Simulation summary

Compound, Symmetry, Theory, Result
U3Ni5Al19, Cmcm, DFT-r2SCAN, E above hull 0.0 meV/atom; cohesion energy 4.43 eV/atom; density of states at the Fermi energy 0.34 per eV per atom; unrenormalized Sommerfeld coefficient γ0 21.9 mJ/(mol K²); crystal density 5.80 g/cc; E_form (SOC) -0.436 eV/atom
AuGa3Ge2La3, P-62m, DFT-r2SCAN, E above hull 147 meV/atom; cohesion energy 4.24 eV/atom; density of states at the Fermi energy 0.49 per eV per atom; unrenormalized Sommerfeld coefficient γ0 10.44 mJ/(mol K²); crystal density 7.68 g/cc; E_form (SOC) -0.753 eV/atom
BaCuMg4, Pmma, DFT-r2SCAN, E above hull 34 meV/atom; cohesion energy 2.19 eV/atom; density of states at the Fermi energy 0.65 per eV per atom; unrenormalized Sommerfeld coefficient γ0 9.18 mJ/(mol K²); crystal density 3.13 g/cc
CaRhSiSr, R3m, r²SCAN+rVV10, E above hull 80 meV/atom; cohesion energy 4.29 eV/atom; density of states at the Fermi energy 0.83 per eV per atom; unrenormalized Sommerfeld coefficient γ0 7.80 mJ/(mol K²); crystal density 3.67 g/cc
Pd8ScTe2, Immm, DFT-r2SCAN, E above hull 47 meV/atom; cohesion energy 4.23 eV/atom; density of states at the Fermi energy 0.59 per eV per atom; unrenormalized Sommerfeld coefficient γ0 15.3 mJ/(mol K²); crystal density 10.08 g/cc; E_form (SOC) -0.460 eV/atom
As2Bi3La6Sb, C2/m, r²SCAN+rVV10, E above hull 23 meV/atom; cohesion energy 4.99 eV/atom; density of states at the Fermi energy 0.08 per eV per atom; unrenormalized Sommerfeld coefficient γ0 2.2 mJ/(mol K²); crystal density 7.12 g/cc; E_form (SOC) -1.494 eV/atom
B14Rh20Y7, Fmmm, DFT-r2SCAN, E above hull 4 meV/atom; cohesion energy 6.25 eV/atom; density of states at the Fermi energy 0.35 per eV per atom; unrenormalized Sommerfeld coefficient γ0 34.4 mJ/(mol K²); crystal density 8.71 g/cc
LuNiH4, Cmcm, DFT-r2SCAN, E above hull 0.0 meV/atom; cohesion energy 3.55 eV/atom; density of states at the Fermi energy 0.13 per eV per atom; unrenormalized Sommerfeld coefficient γ0 1.86 mJ/(mol K²); crystal density 8.59 g/cc
Ba2Pt, P42/mnm, DFT-r2SCAN, E above hull 0.0 meV/atom; cohesion energy 3.97 eV/atom; density of states at the Fermi energy 0.35 per eV per atom; unrenormalized Sommerfeld coefficient γ0 2.46 mJ/(mol K²); crystal density 5.96 g/cc; E_form (SOC) -0.671 eV/atom
CuTaZr, P4/nmm, DFT-r2SCAN, E above hull 65 meV/atom; cohesion energy 5.89 eV/atom; density of states at the Fermi energy 0.86 per eV per atom; unrenormalized Sommerfeld coefficient γ0 6.12 mJ/(mol K²); crystal density 10.62 g/cc; E_form (SOC) -0.047 eV/atom
AgAl5Co4, P4/mmm, DFT-r2SCAN, E above hull 23 meV/atom; cohesion energy 4.41 eV/atom; density of states at the Fermi energy 0.24 per eV per atom; unrenormalized Sommerfeld coefficient γ0 5.8 mJ/(mol K²); crystal density 6.43 g/cc
IrY2Zn, P21/m, DFT-r2SCAN, E above hull 9 meV/atom; cohesion energy 4.90 eV/atom; density of states at the Fermi energy 0.73 per eV per atom; unrenormalized Sommerfeld coefficient γ0 6.92 mJ/(mol K²); crystal density 8.12 g/cc; E_form (SOC) -0.688 eV/atom